According to r2SCAN+rVV10, C18H20B2F6MnN12Sb (space group P-1) has a theoretical minimum vertical gap between the valence and conduction bands of 1.16 eV and a theoretical band gap in the presence of spin-orbit coupling of 1.16 eV.
According to r2SCAN, V2Sb (vanadium antimonide) (space group Pmmn) has a maximum atomic magnetic moment μ_max of 2.11 μB, a saturation magnetic polarisation Js of 0.00 T and a magnitude of the spin polarization at the Fermi level of 0.00 %.
According to PBEsol on HSE06 bands with spin–orbit coupling, ordered In0.5Al0.5N (space group R-3m) ((11-20) in-plane biaxial strain of -0.8%) has an electron mobility averaged over all directions at 300 K of 1019 cm²/Vs, a mean electron mobility in the plane of strain at 300 K of 1034 cm²/Vs, a mobility of electrons along the normal to the strained plane at T = 300 K of 989.7 cm²/Vs, a μp at 300 K (isotropic average) of 87.36 cm²/Vs, an average μh in the strain plane at 300 K of 108.1 cm²/Vs and a hole drift mobility perpendicular to the plane of strain (T = 300 K) of 45.85 cm²/Vs.
According to r2SCAN with spin–orbit coupling, the Y-Fe-Al-Sn compound Y3FeAl3Sn2 (space group P-62m) has an iron orbital moment m_orb for S ∥ c of 0.069 μB and an iron orbital moment m_orb for S ∥ a of 0.041 μB.
At the r2SCAN level, KSn4(PO4)3 (space group R3c) shows an optical permittivity ε_opt of 3.28, an ε0 − ε∞ of 3.53, a refractive index n of 1.81, an optical anisotropy Δn of 0.011, a reflectivity below the band gap of 0.083 and a high-frequency polarizability α∞ of 35.4 Å³ per formula unit.
According to r2SCAN, the La-Co-Al compound LaCoAl4 (space group Pmma) has a dNN(Co–Al) of 2.29 Å and a dNN(La–Co) of 3.02 Å.
At the TM level, TiMoNi2Al4 (space group Pmm2) shows an electronic DOS in a window of about ±0.4 eV centered on the Fermi energy of 0.668 states/eV per atom.
According to MACE-MPA-0 (machine-learned potential), HfTe (space group I41md) (+6.75% shear strain between [110] and [001]) has a lowest ω_opt(Γ) (< 0 if imaginary) of 78.99 cm^-1.
At the HSE06 level, a vacancy–indium defect pair (VGa–InGa) in alpha-gallium nitride (remark: In_Ga–v_Ga(+1) can rearrange into a lower defect; In_Ga–v_Ga can rearrange into a lower defect; shallow levels aren't counted) shows a highest thermodynamically stable charge state of 1 e.
At the SCAN+rVV10 level, Ge3S5Se (space group Cm) ((001) in-plane biaxial strain of +2%) shows a strain energy of 4.002 meV atom⁻¹ and a ⟨σ∥⟩ (tension positive) of 1.536 GPa.
According to r2SCAN+rVV10, ordered WSe0.5S1.5 (space group Pm) has a Pugh's ratio B/G of 1.42, a longitudinal speed of sound of 3.72 km s⁻¹, a shear-wave speed cs of 2.24 km s⁻¹, a Debye velocity of 2.48 km s⁻¹, a Debye characteristic temperature of 278 K and a minimum lattice thermal conductivity of 0.65 W/m·K.
At the r2SCAN with spin–orbit coupling level, n-type conduction in SrAgAlF6 (strontium silver aluminum fluoride) (space group P-31c) shows an absolute Seebeck coefficient S(T = 900 K) at doping level N = 1e+18 cm⁻³ of -571 μV/K, an absolute Seebeck coefficient S(T = 900 K) at doping level N = 1e+19 cm⁻³ of -374 μV/K and an absolute Seebeck coefficient S(T = 900 K) at doping level N = 1e+20 cm⁻³ of -189 μV/K.